Crystal	Symmetry	Theory	Result
CuAl4	P-6m2, hexagonal	MACE-MPA-0 (machine-learned potential)	cell volume 153.2 Å³; number of atoms in the cell 10; volume per atom 15.32 Å³
LuYHg2	Fm-3m, cubic	r2SCAN	cell volume 393.1 Å³; number of atoms in the cell 16
ordered CuGaSe1.5Te0.5	C2, monoclinic	rev-vdW-DF2	unit-cell volume 385.4 Å³; number of atoms in the cell 16
In3Al4P4As3	R3m, rhombohedral	HSE06	volume of the conventional unit cell (hexagonal axes, 42 atoms) 992.9 Å³; volume per atom 23.64 Å³